Computed values

According to r2SCAN+rVV10, orthorhombic iodyl fluoride (IO2F) in P2_12_12_1, orthorhombic has an isochoric specific heat at 298 K of 0.444 J/(g K).

According to r2SCAN+U, trigonal SrZnVF6 in P312, trigonal has an isochoric specific heat at 298 K of 0.615 J/(g K).

At the r²SCAN level, tetragonal SrLa2S2F4 in I4/mmm, tetragonal shows an isochoric specific heat at 298 K of 0.406 J/(g K).

According to r2SCAN+U, CaMnTi(PO4)3 in Cc has an isochoric specific heat at 298 K of 0.690 J/(g K).

According to r2SCAN+U, CaCr2O4 in Pmmn has an isochoric specific heat at 298 K of 0.617 J/(g K).

According to r²SCAN, elpasolite dipotassium sodium hexafluoroaluminate has an isochoric specific heat at 298 K of 0.870 J/(g K).

According to r²SCAN, Y3O4Cl in Cmcm has an isochoric specific heat at 298 K of 0.447 J/(g K).

According to r2SCAN+rVV10, orthorhombic La2OTe2 in Ibam, orthorhombic has an isochoric specific heat at 298 K of 0.215 J/(g K).

According to r2SCAN+U, rhombohedral Mn7F16 in R-3, rhombohedral has an isochoric specific heat at 298 K of 0.721 J/(g K).

According to r2SCAN+U, rhombohedral BaV(SO4)2 in R-3, rhombohedral has an isochoric specific heat at 298 K of 0.518 J/(g K).

According to r2SCAN+U, orthorhombic manganese selenate (MnSeO4) in Pnma, orthorhombic has an isochoric specific heat at 298 K of 0.561 J/(g K).

At the r2SCAN+rVV10 level, rhombohedral IrTe6Cl3 in R-3c, rhombohedral shows an isochoric specific heat at 298 K of 0.227 J/(g K).

At the r2SCAN+U level, rhombohedral Zn2FeAl3O8 in R-3m, rhombohedral shows an isochoric specific heat at 298 K of 0.619 J/(g K).

At the r²SCAN level, triclinic AgB2S4O16 in P-1, triclinic shows an isochoric specific heat at 298 K of 0.650 J/(g K).

According to r²SCAN, tetragonal zinc orthotitanate has an isochoric specific heat at 298 K of 0.563 J/(g K).

At the r2SCAN+U level, monoclinic Sr5Cr3O12F in P2_1, monoclinic shows an isochoric specific heat at 298 K of 0.513 J/(g K).